According to r2SCAN+D3(BJ)-ATM, rhombohedral Zn$_{3}$CaSeTe$_{3}$ in R3m (biaxially strained by +0.8% in the (0001) plane) has an average electronic part of the relative permittivity of 6.552 and a static refractive index n(0) averaged over directions of 2.560.
At the PBEsol on HSE06 bands + spin-orbit coupling level, holes in 2H-SnS$_{2}$ shows a charge-carrier drift mobility μ at a temperature of 300 K of 6.4 cm²/Vs, a 300 K thermoelectric weighted mobility (μ$_{W}$) of 110 cm²/Vs, a diffusion constant at 300 K of 0.17 cm²/s, a carrier momentum relaxation time τ$_{m}$ at T = 300 K of 5.6 fs, a relative contribution of the acoustic branches to electrical resistivity (nearest 5%) of 35 and a conductivity effective mass at 300 K of 1.5 m_e.
At the B3LYP+SOC level, trigonal Nb$_{2}$InK$_{3}$O$_{8}$ in P$\bar{3}$m1 shows a calculated bandgap energy of 6.10 eV.
At the DFT (PBEsol) level, monoclinic Mn$_{6}$SSe$_{2}$Te$_{3}$ in Pm (in the Mg$_{6}$SSe$_{2}$Te$_{3}$ lattice) shows a magnetic moment per atom of 2.48 Bohr magnetons per atom.
According to r2SCAN meta-GGA, Sr3Au3Ge2 in Cmcm has an avg. Bader charge (Sr) of 1.43 e, an avg. Bader charge (Au) of -1.06 e and an avg. Bader charge (Ge) of -0.56 e.
At the r2SCAN meta-GGA level, Hf4NbRu5 in P4/mmm shows an absorptive part of the interband relative permittivity at 3 eV of 20 and an absorptive part of the interband relative permittivity at 5 eV of 15.
According to DD-RSH-CAM, rhombohedral CdS in R3m (biaxially strained by +1.5% in the (0001) plane) has a calculated direct band gap of 2.589 eV. Experiment gives unstrained CdS (P63mc) a band gap of 2.42 eV (bulk).
At the WC level, orthorhombic Co$_{2}$MnCrZr$_{2}$ in Cmcm (remark: doubtful) shows a DOS within ~0.4 eV of E$_{F}$ of 1.159 states/eV per atom, a spin polarisation in the vicinity of the Fermi level of -6.98 % and a maximum local spin moment of 1.631 μ_B.